Calculated properties

We ran r²SCAN on triclinic NaSbV4O12 in P-1, No. 2 (+1% (001) biaxial strain) (remark: doubtful) and found that its hole conductivity effective mass (directional harmonic mean) is 4.548 m0.

We ran HSE06 on monoclinic HfTeSe4 in P2/m, No. 10 (remark: doubtful) and found that its hole conductivity effective mass (directional harmonic mean) is 0.162 m0.